r2SCAN+U predicts that tetragonal Sr2AlWO6 [I4/mmm, #139] has a bulk-to-shear modulus ratio of 2.05, a speed of sound (longitudinal) of 6.73 km s⁻¹, a S-wave velocity VS of 3.66 km s⁻¹, an average sound speed v_avg of 4.08 km s⁻¹, a characteristic Debye temperature Θ of 535 K and a minimum lattice thermal conductivity κ_min of 1.5 W/m-K.

r2SCAN with HSE06 band edges gives a V_O center in orthorhombic Ti3SnO8 [Immm, #71] (crystallographic site 4i, (x, y, z) = (0, 0, 0.31)) (remark: further charges may be stable; By its imaginary polar vibration the perfect crystal would distort at 0 K, and these numbers are for the undistorted form) a PL FWHM (300 K, hole capture, initial charge +1) of 0.52 eV.

r2SCAN predicts that tetragonal Y2Ni2Ag [P4/mbm, #127] has an unscreened Drude ħω_p of 3.61 eV, a lowest of the three principal unscreened plasma energies of 3.50 eV, an energy of the lowest-lying plasmon of 12.31 eV, a plasmonic FOM (−Re ε/Im ε) at 633 nm of 0.28, a solar absorptance at zero transmittance of 37 % and a visible light transmittance of a 10 nm film of 26 %.

OFR2 gives D022 TaAl3 [I4/mmm] a near-Fermi-level density of states (DOS, window half-width ≈ 0.2 eV) of 0.160 states/eV per atom and a Fermi-surface average of vF of 3.234 10⁵ m/s.

r2SCAN+rVV10 gives triclinic C9H13N5S2 [P-1, #2] a 2p-projected electron count per C site in the occupied bands of 2.6, a C 2p-band center vs. VBM (occupied states) of -5.86 eV, a 1s-projected electron count per H site in the occupied bands of 0.6, a H 1s-band center vs. VBM (occupied states) of -6.46 eV, a 2p-projected electron count per N site in the occupied bands of 3.6 and a N 2p-band center vs. VBM (occupied states) of -5.74 eV.

HSE06+SOC predicts that hexagonal BaAgP [P63/mmc, #194] has a Seebeck coefficient at zero doping and T = 600 K of 274 μV K⁻¹ and a Seebeck coefficient at zero doping and T = 900 K of 194 μV K⁻¹.

r2SCAN gives CuAl [P4/nmm] an absolute value of the nuclear quadrupole coupling constant of aluminum of 5.34 MHz and a highest-frequency Al NQR line of 1.60 MHz.

r2SCAN+rVV10 gives C2/c BiO2(100) on top of P-3m1 Ba5Nb4O15(0001) an interfacial work of separation of 1.11 J/m2, a shortest film–substrate distance of 2.13 angstrom and an interface dipole Δ of 0.14 eV.

r2SCAN gives a Zr3Au contact to O-terminated diamond(111) an interfacial energy of -5.39 J/m2.

HSE06 predicts that a N_O center in a-O66.67Si16.67Zr16.67 (remark: this method failed its lab check; a learned potential made the glass) has a standard deviation of the thermodynamic transition level ε(+1/0) with respect to the VBM, over sites of 0.53 eV, a standard deviation of the thermodynamic transition level ε(0/-1) with respect to the VBM, over sites of 0.57 eV and a standard deviation of the thermodynamic transition level ε(+1/-1) with respect to the VBM, over sites of 0.49 eV.

HSE06 predicts that a monoclinic ordered In0.2Al0.8As0.6Sb0.4(100) slab [C2, #5] (film 14.1 angstroms in thickness) has a computed band gap of 1.01 eV.

r2SCAN+rVV10 gives TeSe [I4/mmm] a volume of 27.2 Å³/atom.

r2SCAN+rVV10 predicts that Ca2GaSbSe5 [Cmc21] has an elastic stiffness C44 of 20.5 GPa, an elastic stiffness C55 of 38.5 GPa and an elastic stiffness C66 of 23.5 GPa.

r2SCAN+rVV10 with HSE06 band edges predicts that a Ta_i center in sulvanite-type Cu3TaTe4 has an E_ZPL (hole capture, initial charge 0) of 1.13 eV, a reorganisation energy λ for hole capture by a centre of charge 0 of 0.04 eV, a free-to-bound emission peak (radiative hole capture, initial q = 0) of 1.09 eV and a PL FWHM (300 K, hole capture, initial charge 0) of 0.11 eV.

PBEsol gives Ti3In [P4/mmm] a heat of formation of -0.12 eV atom⁻¹.

optPBE-vdW predicts that tetragonal BaZrO3 [I4/mcm, #140] has a median energy of optical transitions of 7.972 eV.